Computed values

r2SCAN with HSE06 band edges predicts that Pr on Sr's site in Ba3SrO4 (Cmmm) (in the growth that favours it most) (remark: further charges may be stable) has a defect formation energy of the +1 charge state for EF at the valence band edge of -3.38 eV and a defect formation energy of the 0 charge state for EF at the valence band edge of 0.02 eV. r2SCAN with HSE06 band edges gives a S-on-P substitution in Cu4SiP8 (I4_1/a) (16f position, fractional coordinates 0.09, 0.14, 0.37, synthesis conditions most favouring the defect) a defect formation energy of the +1 charge state for EF at the valence band edge of 0.24 eV, a defect formation energy of the 0 charge state for EF at the valence band edge of 1.50 eV and a defect formation energy of the -1 charge state for EF at the valence band edge of 2.99 eV. r2SCAN with HSE06 band edges predicts that a Cl-on-O substitution in KNa2O(OH) (I4mm) (at (0, 0, 0.36) on Wyckoff site 2a, growth optimized to form this defect) has a defect formation energy of the +1 charge state for EF at the valence band edge of -1.29 eV, a defect formation energy of the 0 charge state for EF at the valence band edge of 2.51 eV and a defect formation energy of the -1 charge state for EF at the valence band edge of 6.51 eV. r2SCAN with HSE06 band edges predicts that an O-on-N substitution in Ca2GeSiN4 (I-4) (atomic chemical potentials pinned by the products of host decomposition) has a defect formation energy of the +1 charge state for EF at the valence band edge of -0.92 eV, a defect formation energy of the 0 charge state for EF at the valence band edge of 2.57 eV and a defect formation energy of the -1 charge state for EF at the valence band edge of 5.44 eV. r2SCAN with HSE06 band edges gives a F-on-Te substitution in ZnBe3Te4 (P-43m) (at the chemical potential limit most favorable to the defect) a defect formation energy of the +1 charge state for EF at the valence band edge of 1.53 eV, a defect formation energy of the 0 charge state for EF at the valence band edge of 3.27 eV and a defect formation energy of the -1 charge state for EF at the valence band edge of 4.27 eV. r2SCAN with HSE06 band edges gives a Pm-on-Na substitution in KNaLaNbO5 (P4/nmm) (at the chemical potential limit most favorable to the defect) a defect formation energy of the +2 charge state for EF at the valence band edge of -6.83 eV, a defect formation energy of the +1 charge state for EF at the valence band edge of -2.67 eV, a defect formation energy of the 0 charge state for EF at the valence band edge of 1.83 eV and a defect formation energy of the -1 charge state for EF at the valence band edge of 7.12 eV. r2SCAN with HSE06 band edges gives a Li-on-Be substitution in chalcopyrite BeGeP2 (at the chemical potential limit most favorable to the defect) a defect formation energy of the 0 charge state for EF at the valence band edge of 1.75 eV and a defect formation energy of the -1 charge state for EF at the valence band edge of 1.80 eV. r2SCAN with HSE06 band edges predicts that a Fe-on-Mg substitution in Mg2ZnS3 (Cc) (at (0, 0.08, 0) on Wyckoff site 4a, growth optimized to form this defect) has a defect formation energy of the +1 charge state for EF at the valence band edge of -1.31 eV, a defect formation energy of the 0 charge state for EF at the valence band edge of 0.26 eV and a defect formation energy of the -1 charge state for EF at the valence band edge of 3.90 eV. r2SCAN with HSE06 band edges gives an Ag vacancy in BaAgScS3 (Pnma) (at the chemical potential limit most favorable to the defect) (remark: further charges may be stable) a defect formation energy of the -1 charge state for EF at the valence band edge of 0.88 eV. r2SCAN with HSE06 band edges predicts that O vacancy in MgZn3O4 (Cm) (site 2a at 0.31 0 0.3, in the growth that favours it most) (remark: further charges may be stable) has a defect formation energy of the +2 charge state for EF at the valence band edge of -2.64 eV, a defect formation energy of the +1 charge state for EF at the valence band edge of -0.71 eV and a defect formation energy of the 0 charge state for EF at the valence band edge of 0.80 eV. r2SCAN with HSE06 band edges gives Si on Ga's site in Sr5Ga6O14 (P21/c) (site 4e at 0.39 0.06 0.21, in the growth that favours it most) a defect formation energy of the +1 charge state for EF at the valence band edge of -2.62 eV and a defect formation energy of the 0 charge state for EF at the valence band edge of 2.10 eV. r2SCAN+rVV10 with HSE06 band edges gives a Mg-on-La substitution in LaPS4 (I4_1/acd) (at (0, 0.25, 0.38) on Wyckoff site 8a, growth optimized to form this defect) a defect formation energy of the +1 charge state for EF at the valence band edge of 1.11 eV, a defect formation energy of the 0 charge state for EF at the valence band edge of 1.48 eV and a defect formation energy of the -1 charge state for EF at the valence band edge of 2.49 eV. r2SCAN+rVV10 with HSE06 band edges gives Cl on S's site in Mg2TeS (P3m1) (in the growth that favours it most) (remark: further charges may be stable) a defect formation energy of the +1 charge state for EF at the valence band edge of -1.11 eV. r2SCAN with HSE06 band edges predicts that F on O's site in BeO (P42/mnm) (in the growth that favours it most) has a defect formation energy of the +1 charge state for EF at the valence band edge of -4.06 eV, a defect formation energy of the 0 charge state for EF at the valence band edge of 3.93 eV and a defect formation energy of the -1 charge state for EF at the valence band edge of 10.81 eV. r2SCAN with HSE06 band edges predicts that interstitial Hf in Ba3HfF10 (Cmcm) (in the growth that favours it most) has a defect formation energy of the +3 charge state for EF at the valence band edge of -13.90 eV, a defect formation energy of the +2 charge state for EF at the valence band edge of -8.70 eV, a defect formation energy of the +1 charge state for EF at the valence band edge of -2.05 eV and a defect formation energy of the -1 charge state for EF at the valence band edge of 14.64 eV. r2SCAN+rVV10 with HSE06 band edges gives an As-on-Se substitution in AlSiSe3 (P-31m) (at the chemical potential limit most favorable to the defect) a defect formation energy of the +1 charge state for EF at the valence band edge of 0.78 eV, a defect formation energy of the 0 charge state for EF at the valence band edge of 1.50 eV and a defect formation energy of the -1 charge state for EF at the valence band edge of 2.50 eV. r2SCAN with HSE06 band edges gives a Fe-on-Mg substitution in inverse spinel magnesium gallate (Imma) (at the chemical potential limit most favorable to the defect) a defect formation energy of the +3 charge state for EF at the valence band edge of -4.46 eV, a defect formation energy of the +2 charge state for EF at the valence band edge of -4.23 eV and a defect formation energy of the +1 charge state for EF at the valence band edge of -2.98 eV. r2SCAN with HSE06 band edges predicts that a Tb-on-Na substitution in NaLaGa4S8 (Fddd) (at the chemical potential limit most favorable to the defect) (remark: further charges may be stable) has a defect formation energy of the +2 charge state for EF at the valence band edge of -3.16 eV. r2SCAN+rVV10 with HSE06 band edges predicts that Al vacancy in AgAl3As2Te2 (P-4m2) (site 2f at 0.5 0.5 0.28, in the growth that favours it most) has a defect formation energy of the -3 charge state for EF at the valence band edge of 4.00 eV. r2SCAN with HSE06 band edges gives Sc vacancy in Sc2Se3 (C2/m) (site 2d at 0 0.5 0.5, in the growth that favours it most) a defect formation energy of the +1 charge state for EF at the valence band edge of 2.15 eV, a defect formation energy of the -1 charge state for EF at the valence band edge of 2.54 eV and a defect formation energy of the -3 charge state for EF at the valence band edge of 3.07 eV. r2SCAN with HSE06 band edges predicts that a Nd-on-Cu substitution in enargite (Cu3AsS4) (at (0, 0.16, 0) on Wyckoff site 2a, growth optimized to form this defect) (remark: further charges may be stable) has a defect formation energy of the +2 charge state for EF at the valence band edge of 2.02 eV and a defect formation energy of the 0 charge state for EF at the valence band edge of 2.87 eV. r2SCAN+rVV10 with HSE06 band edges predicts that a N-on-Se substitution in Mg2CdSe3 (Cc) (at (0.37, 0.26, 0.63) on Wyckoff site 4a, growth optimized to form this defect) has a defect formation energy of the +3 charge state for EF at the valence band edge of 3.27 eV, a defect formation energy of the +2 charge state for EF at the valence band edge of 2.89 eV, a defect formation energy of the +1 charge state for EF at the valence band edge of 2.94 eV, a defect formation energy of the 0 charge state for EF at the valence band edge of 3.00 eV and a defect formation energy of the -1 charge state for EF at the valence band edge of 3.74 eV. r2SCAN+rVV10 with HSE06 band edges predicts that a H interstitial defect in La3CuSiSe7 (P6_3) (at the chemical potential limit most favorable to the defect) (remark: further charges may be stable) has a defect formation energy of the +1 charge state for EF at the valence band edge of 0.85 eV and a defect formation energy of the -1 charge state for EF at the valence band edge of 2.88 eV. r2SCAN with HSE06 band edges gives interstitial N in InAl3N4 (Cm) (in equilibrium with the phases into which the crystal would decompose) a defect formation energy of the +3 charge state for EF at the valence band edge of 1.73 eV, a defect formation energy of the +2 charge state for EF at the valence band edge of 1.46 eV, a defect formation energy of the +1 charge state for EF at the valence band edge of 1.78 eV, a defect formation energy of the 0 charge state for EF at the valence band edge of 3.50 eV and a defect formation energy of the -1 charge state for EF at the valence band edge of 5.92 eV. r2SCAN with HSE06 band edges gives a N-on-O substitution in alpha-La2W2O9 (2i site at (0.49, 0.15, 0.72), under the growth conditions most favorable for the defect) (remark: further charges may be stable) a defect formation energy of the +3 charge state for EF at the valence band edge of -2.79 eV, a defect formation energy of the +2 charge state for EF at the valence band edge of -1.36 eV, a defect formation energy of the +1 charge state for EF at the valence band edge of 0.26 eV, a defect formation energy of the 0 charge state for EF at the valence band edge of 2.57 eV and a defect formation energy of the -1 charge state for EF at the valence band edge of 4.41 eV. r2SCAN with HSE06 band edges predicts that a F-on-S substitution in Cu2CdGeSeS3 (Cm) (at (0.89, 0, 0.75) on Wyckoff site 2a, growth optimized to form this defect) has a defect formation energy of the +1 charge state for EF at the valence band edge of 0.53 eV and a defect formation energy of the -1 charge state for EF at the valence band edge of 2.29 eV. r2SCAN with HSE06 band edges predicts that a P-on-S substitution in Ag10Si3S11 (P-1) (2i site at (0.28, 0.16, 0.61), under the growth conditions most favorable for the defect) (remark: further charges may be stable) has a defect formation energy of the -1 charge state for EF at the valence band edge of 1.85 eV. r2SCAN with HSE06 band edges gives Cl on O's site in Bi2MgO4 (C2/m) (site 4i at 0.38 0 0.55, in the growth that favours it most) a defect formation energy of the +1 charge state for EF at the valence band edge of -0.44 eV, a defect formation energy of the 0 charge state for EF at the valence band edge of 2.46 eV and a defect formation energy of the -1 charge state for EF at the valence band edge of 5.46 eV. r2SCAN with HSE06 band edges gives a N-on-Te substitution in Cu2MgSiTeSe3 (Cm) (at the chemical potential limit most favorable to the defect) a defect formation energy of the 0 charge state for EF at the valence band edge of 3.19 eV and a defect formation energy of the -1 charge state for EF at the valence band edge of 3.27 eV. r2SCAN with HSE06 band edges predicts that a Na vacancy in NaCaSiO3(OH) (P2_1) (at the chemical potential limit most favorable to the defect) (remark: further charges may be stable) has a defect formation energy of the 0 charge state for EF at the valence band edge of 1.48 eV and a defect formation energy of the -1 charge state for EF at the valence band edge of 3.36 eV. r2SCAN with HSE06 band edges gives a Ge vacancy in olivine-type Mg2GeSe4 (at the chemical potential limit most favorable to the defect) (remark: further charges may be stable) a defect formation energy of the -4 charge state for EF at the valence band edge of 10.34 eV. r2SCAN with HSE06 band edges gives Sb on Ge's site in AgCuHgGeS4 (I-4) (in the growth that favours it most) (remark: further charges may be stable) a defect formation energy of the +1 charge state for EF at the valence band edge of 0.27 eV.